Simulation summary

Au2PdSn2Sb [P-4m2] by PBEsol => volume of the unit cell (Z = 1) 136.4 Å³
Co1 O6 Y3 [Cmc2_1] by r²SCAN+rVV10 => unit cell volume (40 atoms) 525.6 Å³
Ag1 Nb1 S4 Tl2 [Fddd] by r²SCAN+rVV10 => unit cell volume 1700 Å³, number of formula units Z 8, volume per atom 26.56 Å³
Ca1 Sn1 Sr1 [Pnma] by r²SCAN+rVV10 => unit cell volume 413.9 Å³, number of formula units Z 4
rutile-type OsO2 by PET-MAD-S 1.6 (machine-learned potential) => volume of the unit cell (6 atoms) 63.78 Å³
K1 O6 Ru2 Sc1 [I-42m] by WC => cell volume 225.2 Å³, number of formula units Z 2, volume per atom 11.26 Å³
Bi1 O12 Pb3 V3 [Cc] by BLYP => unit cell volume 1397 Å³, number of formula units Z 4
Mn2 Si1 Sn1 Y1 [I4mm] by MACE-MPA-0 (machine-learned potential) (remark: not the ground state) => unit cell volume 182.2 Å³, number of atoms in the cell 10
Cd1 Se4 Zn3 [I-42m] by r²SCAN+rVV10 => cell volume V 380.6 Å³, number of atoms in the cell 16
Rb1 Tl3 [P6_3/mmc] by r²SCAN => cell volume V 306.6 Å³, number of atoms in the cell 8
cubic CaZrO3 [Pm-3m] by HSEsol => unit-cell volume 67.80 Å³, number of formula units Z 1
Lu2Te3 [P21/m] by r²SCAN => unit-cell volume (Z = 2) 337.6 Å³